Calculated properties

[HSE] spinel O₄Sc₂Zn: formation energy = -3.08 eV per atom
[LDA] orthorhombic GaIn₃P₃Sb (Pmm2) (remark: doubtful: it includes the strain energy of another functional's geometry): formation energy = -0.17 eV per atom
[r²SCAN] Mg4In7Al (P-3m1): formation energy = -0.04 eV per atom
[r²SCAN] monoclinic Al₁₃Os₄ (C2/m): formation energy = -0.50 eV per atom
[HSE] orthorhombic MgNb₂O₄ (Pnnm): formation energy = -2.62 eV per atom
[r2SCAN+rVV10] orthorhombic BeTe₂Zn (Pna2₁): formation energy = -0.49 eV per atom
[r²SCAN] monoclinic Na₂OP₂Pt₂S₇ (Cm): formation energy = -0.80 eV per atom
[r2SCAN+rVV10] trigonal AlNi₄PSe₄ (P3̄m1), non-spin-polarized: formation energy = -0.51 eV per atom
[LDA] orthorhombic Ag₂Sn (Cmcm): formation energy = 0.04 eV per atom
[r2SCAN+U] CoAs2O6 (P-31m): formation energy = -1.44 eV per atom
[r²SCAN] HfWAl6 (P4/mmm): formation energy = -0.30 eV per atom
[rVV10] trigonal S₃Sn₂Te₅Ti₂ (P3m1): formation energy = -0.40 eV per atom
[r²SCAN] monoclinic Ag₃InO₆ (C2/m): formation energy = -0.47 eV per atom
[optPBE-vdW] orthorhombic C₄NbTa₂V (Cmmm) (remark: doubtful: it includes the strain energy of another functional's geometry): formation energy = -0.61 eV per atom
[HSE] cubic Ag₃Ga (Pm3̄m): formation energy = 0.00 eV per atom
[GGA-PBEsol] vacancy-ordered double perovskite cesium hexaiodohafnate: formation energy = -1.46 eV per atom
[GGA-PBEsol] tetragonal CsLi₂RbTe₂ (P4mm): formation energy = -1.07 eV per atom
[LDA] trigonal MoSSe₃Ta (P3m1) (remark: doubtful: it includes the strain energy of another functional's geometry): formation energy = -0.87 eV per atom
[HSE] tetragonal Ag₁₆B₇Ga₉Se₃₂ (I4̄), non-spin-polarized: formation energy = -0.39 eV per atom
[r2SCAN+rVV10] tetragonal Ga₃I (I4̄2d): formation energy = 0.00 eV per atom
[r²SCAN] monoclinic Co₂Fe₂Ni₅ (C2/m) (remark: doubtful: it includes the strain energy of another functional's geometry): formation energy = -0.05 eV per atom
[PET-OMAD-S+D3(BJ) (machine-learned potential)] monoclinic Ag₃AuC₄N₄S₄ (Pm) (remark: doubtful: it relaxed to a cell whose proportions differ from the given one's by over 8%): formation energy = 0.33 eV per atom
[r²SCAN] orthorhombic Ni₂Sc₆Sn (Immm): formation energy = -0.45 eV per atom
[r²SCAN] Sr3EuZr4O12 (Pm): formation energy = -3.58 eV per atom